DFT results

HSE06 gives CaNb2O6 (Pm-3) a calculated direct gap E_g^dir of 3.26 eV and a calculated band gap with SOC of 3.22 eV. HSE06 predicts that Ca14Zn4Al12O35 (F23, cubic) has a calculated direct gap E_g^dir of 0.60 eV and a calculated band gap with SOC of 0.40 eV. HSE06 predicts that C7H6ClNO5 (P-1, triclinic) has a calculated direct gap E_g^dir of 3.28 eV and a calculated band gap with SOC of 3.19 eV. HSE06 gives Tl2OsCl6 (I4/mmm, tetragonal) a calculated direct gap E_g^dir of 1.58 eV. HSE06 gives ordered Ba1.5Sr0.5Sn (Ibam, orthorhombic) a calculated direct gap E_g^dir of 0.37 eV, a calculated band gap with SOC of 0.27 eV and a calculated spin-orbit-corrected direct band-gap energy of 0.27 eV. r2SCAN+rVV10 gives Rb3Dy2ErS6 (C2/m, monoclinic) (remark: 4f levels left out) a calculated direct gap E_g^dir of 3.00 eV. r²SCAN gives Bi2AuNpO8 (P-1) a calculated direct gap E_g^dir of 0.82 eV and a calculated band gap with SOC of 0.75 eV. In the lab, As2Se3 (amorphous) shows an optical gap of 1.8 eV (approximate). In the lab, As2Se3 (phase not stated) shows a smallest direct gap of 2.0 eV (single crystal, 300 K, optical absorption). GW (G0W0@r2SCAN) predicts that As2Se3 (C2/m, monoclinic) has a calculated direct gap E_g^dir of 1.10 eV, a quasiparticle renormalization factor Z at the VBM of 0.75, a Z(CBM) of 0.76, a calculated band gap with SOC of 1.05 eV and a calculated spin-orbit-corrected direct band-gap energy of 1.08 eV. HSE06 gives MgIn2Se4 (R-3m, rhombohedral) a calculated direct gap E_g^dir of 1.29 eV, a calculated band gap with SOC of 1.15 eV and a calculated spin-orbit-corrected direct band-gap energy of 1.15 eV. r2SCAN+rVV10 gives K3Dy2BiTe6 (C2/m, monoclinic) (remark: 4f levels left out) a calculated direct gap E_g^dir of 2.58 eV. HSE06 predicts that Mn3FeS4 (P-43m, cubic) has a calculated direct gap E_g^dir of 2.48 eV. HSE06 predicts that AgPuI4 (P2/m, monoclinic) has a calculated direct gap E_g^dir of 2.22 eV.